Simulation summary

## rhombohedral CdZnSi2O6 (R3, #146)
DFT-PBE results
volume of the conventional unit cell (hexagonal axes): 320.1 Å³
number of formula units Z: 3

## monoclinic ordered Ta1.5Nb0.5O5 (Pm, #6)
PET-OMat-S (machine-learned potential) results
volume of the conventional unit cell (14 atoms): 199.0 Å³

## CrAu6Zn2 (P-1)
DFT-r2SCAN results
volume of the conventional unit cell (18 atoms): 297.7 Å³
volume per atom: 16.54 Å³

## monoclinic Ni3In3Sn2 (Pm, #6)
DFT-PBEsol results
volume of the conventional unit cell (Z = 1): 147.8 Å³

## cubic HfMoV4 (F-43m, #216)
TM results
volume of the conventional unit cell (Z = 4): 360.5 Å³

## cubic Np3Te4 (I-43d, #220)
DFT-PBEsol results
volume of the conventional unit cell (Z = 4): 761.9 Å³

## wurtzite boron phosphide
WC results
volume of the conventional unit cell: 46.31 Å³
number of atoms in the cell: 4

## W (Im-3m)
DFT-PBE results
volume of the conventional unit cell (2 atoms): 32.28 Å³